Simulation summary

Q: What does self-consistent phonons (a learned potential corrected by r2SCAN, on DFT's structure as the potential relaxed it when warm) give for rock-salt YN (Fm-3m)?
A: The lowest temperature of dynamical stability from SCPH with an r2SCAN-corrected MLIP is 0.0 K, the anharmonicity measure σ^A at 600 K without zero-point motion (SCPH, r2SCAN-corrected potential) is 0.23, the static frequency of the softest cell-doubling mode at 600 K (SCPH, r2SCAN-corrected potential) is 132 cm^-1, the lowest static optical phonon frequency at Γ (SCPH, r²SCAN-corrected potential, 600 K) is 225 cm^-1, the static frequency of the lowest zone-center optical phonon, if polar, at 600 K (SCPH, r2SCAN-corrected potential) is 225 cm^-1 and the static ω_min in the supercell (SCPH, r2SCAN-corrected ML potential, T = 600 K) is 82 cm^-1.

Task: estimate the self-consistent phonons (a learned potential corrected by r2SCAN, on DFT's structure as the potential relaxed it when warm) result for In3Te2 (R-3m) (temperature: 300).
Answer: lowest temperature of dynamical stability from SCPH with an r2SCAN-corrected MLIP 0.0 K and anharmonicity measure σ^A at room temperature without zero-point motion (SCPH, r2SCAN-corrected potential) 0.37